Simulation summary

Compound & Symmetry & Method & Result \\
\hline
Ag$_{8}$FeSb$_{7}$S$_{8}$ & Cm & r2SCAN+rVV10 & unit-cell volume 1238 Å³; number of atoms in the cell 48 \\
Ba$_{3}$Ti$_{3}$O$_{6}$(BO$_{3}$)$_{2}$ & P31m & r²SCAN & volume of the unit cell (Z = 1) 258.0 Å³ \\
KNbO3 & Pm-3m & revPBE & unit cell volume (5 atoms) 66.34 Å³; volume per atom 13.27 Å³ \\
YScGa2O6 & P-3 & MACE-MPA-0 (machine-learned potential) & volume of the unit cell (30 atoms) 358.9 Å³; volume per atom 11.96 Å³ \\
SnO2 & P6322 & SevenNet-0 (machine-learned potential) & volume of the conventional unit cell 295.3 Å³; number of atoms in the cell 12 \\
Ga$_{3}$P$_{2}$As & P3m1 & PBE+D3 & conventional cell volume (6 atoms) 129.2 Å³; volume per atom 21.53 Å³ \\
hexagonal FeInO$_{3}$ & - & HSE & conventional cell volume (10 atoms) 117.3 Å³; volume per atom 11.73 Å³ \\
ordered Hf$_{0.5}$Zr$_{0.5}$PdGe & Pmn2$_{1}$ & r²SCAN & unit cell volume (12 atoms) 203.4 Å³ \\
MgCd$_{2}$Ga & Cmcm & GGA-PBEsol & conventional cell volume 320.6 Å³; number of atoms in the cell 16 \\
CoNiAl$_{2}$ & P2$_{1}$ & GGA-PBE & unit-cell volume (8 atoms) 98.45 Å³ \\
Ga$_{5}$AlN$_{6}$ & P3m1 & PET-OMAD-S (machine-learned potential) & cell volume 134.8 Å³; number of atoms in the cell 12; volume per atom 11.23 Å³ \\
Pb$_{2}$Si$_{2}$CGe$_{3}$ & Cmm2 & PET-OMAD-S (machine-learned potential) & conventional cell volume (16 atoms) 363.9 Å³ \\
HfVO4 & I41/a & r²SCAN & unit cell volume (24 atoms) 252.0 Å³ \\
KCu$_{2}$Se$_{2}$ & I4/mmm & r²SCAN & unit cell volume (10 atoms) 214.3 Å³ \\
D022 MoNi3 & I4/mmm & GGA-PBEsol & unit cell volume (8 atoms) 91.55 Å³ \\
CaGa2SSe3 & P1 & GGA-PBEsol & conventional cell volume 174.3 Å³; number of atoms in the cell 7 \\
Au$_{2}$PdSn$_{4}$ & R$\bar{3}$m & r2SCAN+SOC & volume of the conventional unit cell (hexagonal axes, Z = 3) 480.1 Å³ \\
yttrium barium copper oxide (Ba$_{2}$YCu$_{3}$O$_{7}$) & Pmmm & PBEsol, at 300 K with vibrations, on the crystal relaxed again in that & unit cell volume 171.0 Å³; number of formula units Z 1 \\
Cd$_{4}$Zn$_{2}$SeS$_{5}$ & P3m1 & Stillinger-Weber (force field) & unit cell volume 280.7 Å³; number of atoms in the cell 12 \\
Mg$_{4}$TeSe$_{3}$ & P$\bar{4}$3m & r²SCAN & unit-cell volume 224.5 Å³; number of formula units Z 1 \\
NaCl-type yttrium antimonide & - & PET-OMat-S (machine-learned potential) & cell volume (8 atoms) 239.2 Å³ \\
Ti$_{2}$NiAl$_{3}$ & P6$_{3}$/mmc & GGA-PBEsol & volume of the conventional unit cell (Z = 2) 174.8 Å³ \\
ordered Zr$_{0.25}$Ti$_{0.75}$O$_{2}$ & P$\bar{4}$m2 & GFN1-xTB (tight binding) & conventional cell volume (12 atoms) 131.5 Å³ \\
Ru2CuAl & P4/mmm & LAK & cell volume V 53.36 Å³; number of atoms in the cell 4 \\